1. Ge1 Nb2 O8 Sr1 (space group C2/m, no. 12): DFT-PBEsol theoretical direct band gap 4.092 eV
2. ZrPd2O6 (space group P-31m): AM05 theoretical direct band gap 1.126 eV
3. CaCdSe2 (space group R-3m): DFT (LDA) theoretical direct band gap 1.440 eV
4. Sr2SI2 (space group P-3m1): r²SCAN+D3(BJ) theoretical direct band gap 3.825 eV